Simulation summary

At the r²SCAN+rVV10 level, GeC$_{6}$P$_{2}$H$_{18}$Cl$_{4}$(0 1 0) [P2$_{1}$/c, No. 14] shows a specific surface energy of 0.2 J m-2.
According to r²SCAN+rVV10, the (10-10) surface of Nd2YIn3O9 [P63cm] has a specific surface energy of 1.3 J m-2.
According to DFT-HSE06, the (101) surface of Ti2Cr [I4/mmm] (14.5 Å film) (remark: doubtful: it includes the strain energy of another functional's geometry) has a specific surface energy of 2.5 J m-2.
At the r²SCAN+rVV10 level, Cs$_{2}$MoS$_{4}$(0 1 0) [Pnma, No. 62] shows a specific surface energy of 0.2 J m-2.
According to r²SCAN+rVV10, Ga$_{3}$AsTeSe$_{2}$(2 0 1) [Cm, No. 8] has a specific surface energy of 0.6 J m-2.
According to DFT-r2SCAN, the (11-1) surface of BaSrCoN2 [C2/m] has a specific surface energy of 0.6 J m-2.
According to DFT-r2SCAN, SrLaNb$_{2}$O$_{3}$N$_{3}$(0 0 1) [Pm, No. 6] has a specific surface energy of 1.3 J m-2.
At the DFT-r2SCAN level, Sr$_{2}$CdAs$_{2}$(1 3 0) [Cmc2$_{1}$, No. 36] shows a specific surface energy of 0.7 J m-2.
According to DFT-r2SCAN, BaSr$_{7}$Cu$_{16}$Si$_{8}$Se$_{32}$(1 2 1) [I222, No. 23] has a specific surface energy of 0.4 J m-2.
According to DFT-r2SCAN, Li$_{2}$Ta$_{3}$N$_{5}$(1 0 2) [C2/m, No. 12] has a specific surface energy of 1.2 J m-2.
At the DFT-r2SCAN level, IrAg$_{12}$Au$_{7}$Zn$_{8}$(10$\bar{1}$1) [R3m, No. 160] shows a specific surface energy of 1.0 J m-2.
According to DFT-r2SCAN, GaAl$_{2}$P$_{3}$(0 1 0) [Cc, No. 9] (terminated by GaAlP$_{2}$ over Al$_{2}$P$_{2}$) has a specific surface energy of 1.0 J m-2.